Y6Cu11O24 (No. 2) was studied in DFT-r2SCAN, where its E_VBM − E_VBM(opposite spin) equals 0.65 eV and its fully spin-polarised energy range at the bottom of the conduction band equals 0.08 eV.
Within r2SCAN+rVV10, C24H20Cl2CuN4O4 (P-1) is found to have an E_VBM − E_VBM(opposite spin) of 0.17 eV and a fully spin-polarised energy range at the bottom of the conduction band of 0.36 eV.